DFT results

* Cu5Zn4Ga (space group P4/mmm): r2SCAN modulus of elasticity in shear 32.9 GPa, tensile modulus 91.2 GPa, Poisson's ratio 0.39, calculated density 8.57 g/cc, bulk modulus B 132 GPa, universal anisotropy index A^U 23
* AlGaCdSc (space group Pmmm): r²SCAN+SOC volume per atom 18 A^3/atom
* Tl$_3$NaCs$_2$Cl$_6$ (space group C2/m): r²SCAN + SOC bandgap (r2SCAN, SOC included) 3.59 eV
* Zr$_2$PS$_2$ (space group R$\bar{3}$m): r²SCAN+rVV10 bulk resistivity times mean free path along the axis where the product is largest 194 ×10⁻¹⁶ Ω m²
* Sn$_2$InAuNi$_8$ (space group P3m1), under an applied pressure of 16 GPa: LDA DOS within ~0.4 eV of E$_F$ 0.745 states/eV per atom
* ordered PtGeTe$_{0.5}$S$_{0.5}$ (space group P2$_1$), under an applied pressure of 10 GPa: PBEsol lowest optical phonon frequency at Γ (imaginary shown as negative) 92.39 1/cm
* CaTa2O(P4O13)(P2O7) (space group C2/m), Ta on Ca's site: r²SCAN with HSE06 band edges (remark: further charges may be stable) number of unpaired electrons in the +3 charge state 0.00, number of unpaired electrons in the +2 charge state 1
* AlIn3Si2S2 (space group C2): LDA (remark: doubtful: it includes the strain energy of another functional's geometry) mixing enthalpy with respect to I$\bar{4}$2d Al$_2$SiS and I$\bar{4}$2d In$_2$SiS -7.081 meV atom⁻¹